DFT results

| crystal | symmetry | method | remark | result |
|---|---|---|---|---|
| Sn12Ag3Hf20Li | P-31m | r2SCAN meta-GGA | - | volume of the conventional unit cell (36 atoms) 750.6 Å³ |
| VS2 | P3 | r²SCAN+rVV10 | - | unit cell volume 1426 Å³; number of formula units Z 26 |
| TiMn2Rh | P4/mmm | r2SCAN meta-GGA | - | cell volume (Z = 1) 57.56 Å³ |
| NbW2Al | Fm-3m | LAK | - | volume of the unit cell 265.0 Å³; number of formula units Z 4 |
| Al3YN4 | R3m | r²SCAN+D3(BJ) | - | volume of the unit cell (hexagonal axes) 288.7 Å³; number of atoms in the cell 24 |
| Lu2BaGe2O8 | R-3 | r2SCAN meta-GGA | - | volume of the conventional unit cell (hexagonal axes, Z = 3) 497.2 Å³ |
| NbMnLi2O4 | Imma | GGA-PBE | - | unit cell volume (32 atoms) 323.7 Å³ |
| RbSr2Ca3 | P4/mmm | GGA-PBEsol | - | unit cell volume 297.8 Å³; number of formula units Z 1 |
| YCaB3O7 | Cmm2 | r2SCAN meta-GGA | - | cell volume (48 atoms) 445.9 Å³ |
| Rb2SiH2F4 | C2/m | r2SCAN meta-GGA | - | cell volume V (18 atoms) 266.8 Å³; volume per atom 14.82 Å³ |
| ordered Sc0.6Ga0.2Al0.2N | I4mm | PET-OMat-S (machine-learned potential) | - | cell volume 214.7 Å³; number of atoms in the cell 20; volume per atom 10.74 Å³ |
| Ni2PdO4 | Cmmm | GGA-PBEsol | not the ground state | unit cell volume 145.0 Å³; number of atoms in the cell 14; volume per atom 10.36 Å³ |
| Ti2CN | Cm | r2SCAN meta-GGA | - | cell volume V 235.9 Å³; number of formula units Z 6 |
| Sc3AsTe3 | P2_1/m | r²SCAN+rVV10 | - | unit-cell volume (Z = 2) 372.7 Å³; volume per atom 26.62 Å³ |
| ThGeTe | I4/mmm | r2SCAN meta-GGA | - | unit cell volume 329.4 Å³; number of formula units Z 4; volume per atom 27.45 Å³ |
| GaIrTiCa | F-43m | PET-OMAD-S (machine-learned potential) | - | unit cell volume (Z = 4) 261.6 Å³ |
| NiPtTe10 | C2/m | HSE06 hybrid DFT | - | unit cell volume (24 atoms) 695.8 Å³ |
| IrAgSrGe2 | I-4m2 | PET-OMat-S (machine-learned potential) | - | volume of the conventional unit cell (Z = 2) 206.9 Å³ |
| Ni5Cr | Cmmm | HSE06 hybrid DFT | doubtful | conventional cell volume 141.3 Å³; number of atoms in the cell 12 |
| VSi4C5 | R3m | GGA-PBEsol | - | volume of the unit cell (hexagonal axes, Z = 3) 317.8 Å³ |
| zinc tin nitride | P-6m2 | DFT-LDA | - | unit cell volume (4 atoms) 50.08 Å³ |
| ordered ZrSn0.5Si0.5O4 | I-4m2 | r2SCAN meta-GGA | - | unit cell volume 291.5 Å³; number of atoms in the cell 24 |
| Au3Ba6Ge | P2_1/m | r2SCAN meta-GGA | - | volume of the conventional unit cell 822.8 Å³; number of atoms in the cell 20; volume per atom 41.14 Å³ |
| Cu5AlP | P4/mmm | r2SCAN meta-GGA | - | cell volume V 88.90 Å³; number of formula units Z 1 |
| Sn3Ga4Os8Ge6 | C2/c | r2SCAN meta-GGA | - | conventional cell volume (Z = 4) 1337 Å³ |
| MgCa2PAs | Cmc2_1 | GGA-PBEsol | - | unit-cell volume 478.9 Å³; number of atoms in the cell 20 |
| NiRu3Mo2 | P-6m2 | DFT-LDA | - | cell volume V 80.18 Å³; number of formula units Z 1 |
| Zr2PtS4Se2 | P3m1 | rVV10 | - | unit cell volume 205.5 Å³; number of formula units Z 1 |
| YTaO4 | P21 | GGA-PBE | - | unit-cell volume 145.5 Å³; number of atoms in the cell 12 |
| NiLuC2 | Amm2 | r²SCAN+rVV10 | - | unit cell volume (8 atoms) 90.48 Å³ |
| W3Ta2Nb | P-3m1 | r²SCAN+SOC | - | cell volume 100.6 Å³; number of formula units Z 1 |
| cubic perovskite CsMgCl3 | Pm-3m | r²SCAN+rVV10 | - | cell volume V (5 atoms) 128.2 Å³ |